First-principles data

DFT (r2SCAN) run on trigonal ZrMo2SiC4 (space group P3m1, trigonal), +0.5% (10-10) biaxial strain (remark: without LO-TO splitting) finished: ω_max(Γ) = 757 cm⁻¹
rMS-RPBEl run on CsCl-type YAs finished: mean density of states in a window of roughly ±0.2 eV centred on EF = 0.468 states/eV per atom, average Fermi velocity = 3.880 10⁵ m/s
PET-OMat-S (machine-learned potential) run on orthorhombic InGaAs2 (space group Pmm2, orthorhombic), neutral As-on-Ga antisite (site 1 of 2), pure-element reservoirs, 24-atom supercell finished: defect formation enthalpy ΔHf = 1.6 eV
r²SCAN+rVV10 run on monoclinic Pb4O2SCl2 (space group C2/m, monoclinic) finished: E above hull = 7 meV atom⁻¹, atomisation energy per atom = 3.89 eV atom⁻¹, D_calc = 7.42 g/cm3, formation enthalpy with spin-orbit coupling = -1.129 eV atom⁻¹
r²SCAN+rVV10 run on molybdite (MoO3), 600 K finished: lattice thermal conductivity along the b axis = 6.1 W/(m K)
hybrid DFT (HSE06) run on monoclinic Nb10CoRh (space group C2/m, monoclinic), +3% (100) biaxial strain finished: computed electronic band gap = 0.0 eV
r²SCAN+rVV10 run on GeTe2 (space group Ibam) finished: wavelength of the dip in reflectivity = 410 nm, reflectance R(λ_dip) = 28 %
r²SCAN+rVV10 run on rock-salt LaBi(100) deposited on trigonal Si3N4(10-10) (remark: this method failed a lab check: work of separation) finished: separation work = 1.58 J/m²
r²SCAN+rVV10 run on Rb2LiVS4 (space group Fddd), neutral Li vacancy, Li-rich finished: defect formation enthalpy ΔHf = 3.7 eV
DFT (r2SCAN) run on tetragonal YAl3N4 (space group I-42m, tetragonal) finished: magnetization M = 0.0 μB/atom
hybrid DFT (HSE06) run on orthorhombic CsClF2 (0 0 1) (space group Pnnm, orthorhombic), thickness t = 9.7 Å finished: computed electronic band gap = 5.8 eV
r²SCAN+rVV10 run on P-31m Ta2N(10-10) on F-43m CuCl(110) (remark: this method failed a lab check: work of separation) finished: separation work = 2.12 J/m²
hybrid DFT (HSE06) run on RbIrH2Cl8 (space group P-1) finished: computed direct gap Eg^dir = 1.23 eV
r²SCAN+U run on cubic NdCu3Fe4O12 (space group Im-3, cubic) finished: D_calc = 6.14 g/cm3, decomposition energy (negative if stable) = 21 meV atom⁻¹
r²SCAN+rVV10 shifted to the HSE06 gap run on Na2Ag2CdBr6 (space group C2/m) finished: absorption threshold for vertical transitions at α = 1 μm⁻¹ = 3.87 eV, computed absorption onset relative to the band gap = 0.66 eV, absorption threshold for vertical transitions at α = 10 μm⁻¹ = 4.29 eV, α_direct at λ = 589 nm = 0.00 per μm, η_max of an ideal 0.5 μm thick solar cell (direct transitions only) = 0.4 %
mBEEF run on orthorhombic FePt5 (space group Cmmm, orthorhombic) (remark: doubtful: it includes the strain energy of another functional's geometry) finished: formation energy from the elements = -0.2 eV atom⁻¹
DFT (r2SCAN) run on hexagonal HfMoB4 (space group P6/mmm, hexagonal) finished: D_calc = 9.49 g/cm3, atomisation energy per atom = 6.78 eV atom⁻¹, N(EF) = 0.353 per eV per atom
r²SCAN+rVV10 run on monoclinic Sr6TeSe2S3 (space group C2/m, monoclinic), 600 K finished: ω at 50% κph accumulation = 47 cm⁻¹, ω at 90% κph accumulation = 99 cm⁻¹
hybrid DFT (HSE06) run on Ba3Fe2S6 (space group I4/mmm) (remark: not the ground state) finished: highest spin moment of any atom = 3.944 μ_B, mean density of states in a window of roughly ±0.4 eV centred on EF = 0.089 states/eV per atom, spin polarization near the Fermi level = -51.92 %
DFT (r2SCAN) run on monoclinic La3Ga (space group P21/m, monoclinic) finished: bandwidth of hyperbolic dispersion = 0.00 eV, absorptive part ε2 of the interband dielectric function averaged from 800 to 2500 nm = 53
hybrid DFT (HSE06) run on Sr2EuPtO6 (space group P21/c) finished: computed electronic band gap = 0.9 eV
AMSET without the carriers' screening of phonons (r²SCAN's bands fitted to HSE06's, with spin-orbit coupling) run on orthorhombic Rb2Te3 (space group Pnma, orthorhombic) finished: n-type carrier mobility at 600 K computed with AMSET = 7 cm²/Vs, peak n-type thermoelectric power factor S²σ at 600 K from AMSET = 11.1 μW/(cm K²), AMSET thermopower at n = 10¹⁹ cm⁻³ and T = 600 K = -481 μV K⁻¹, peak n-type ZT at 600 K with an assumed lattice thermal conductivity = 0.52, AMSET-calculated n-type mobility at 600 K along the axis with the second-highest mobility = 3 cm²/Vs, polar optical phonon scattering rate of electrons in the pure crystal at 600 K = 380.2 per ps
hybrid DFT (HSE06) run on monoclinic CsRb2InBr3Cl (space group Pm, monoclinic), under biaxial strain of +1.6% in the (001) plane, other dimensions fixed finished: computed Eg (direct) = 4.224 eV
r²SCAN with HSE06 band edges run on RuAsSe (space group P21), Ru vacancy, site 2a at 0.22 0.5 0.96 (remark: further charges may be stable) finished: free-to-bound emission linewidth at 300 K (electron capture in charge state 0) = 0.18 eV